Within DFT-PBEsol, FeCoPt6Cu8 in P-1, triclinic is found to have a unit cell volume (16 atoms) of 207.0 Å³ and a volume per atom of 12.94 Å³.

K2B2ZrO6 in R-3m was studied in DFT-HSE06, where its volume of the unit cell (hexagonal axes, Z = 3) equals 431.4 Å³.

Rh2TiSn in I4/mmm was studied in DFT-HSE06, where its unit cell volume equals 122.8 Å³ and its number of formula units Z equals 2.

Cs2Te5 in Cmcm, orthorhombic was studied in HSEsol, where its unit cell volume equals 1146 Å³ and its number of atoms in the cell equals 28.

Within r2SCAN+rVV10, scheelite-type NaBiMo2O8 in I-4, tetragonal is found to have a volume of the conventional unit cell (Z = 2) of 311.0 Å³.

Within r2SCAN+rVV10, Rb2Te3 in Cmc2_1, orthorhombic is found to have a cell volume V of 806.4 Å³ and a number of atoms in the cell of 20.

BaPtAs in P2_13, cubic was studied in PET-OMat-S (machine-learned potential), where its unit cell volume equals 318.8 Å³, its number of atoms in the cell equals 12 and its volume per atom equals 26.56 Å³.

Within DFT-HSE06, W2TaVC2 in Cm, monoclinic is found to have a cell volume of 147.8 Å³, a number of formula units Z of 2 and a volume per atom of 12.32 Å³.

Na4CsI5 in Immm was studied in r2SCAN+D4, where its unit cell volume (20 atoms) equals 775.7 Å³.

Within rev-vdW-DF2, ReSTe in P-6m2, hexagonal is found to have a volume of the conventional unit cell (6 atoms) of 126.5 Å³.

Pb3SSe2 in Immm, orthorhombic was studied in PET-OMAD-S (machine-learned potential), where its unit cell volume equals 330.3 Å³ and its number of formula units Z equals 2.

RuPb8 in P-62m, hexagonal was studied in MACE-MPA-0 (machine-learned potential), where its conventional cell volume equals 261.5 Å³ and its number of atoms in the cell equals 9.